Calculations on RbMnCrTe₃ (P3m1) with r²SCAN+rVV10 yield a density of 5.52 g/cm³, a cohesive energy of 3.29 eV/atom and a states at Fermi level of 0.078 per eV per atom.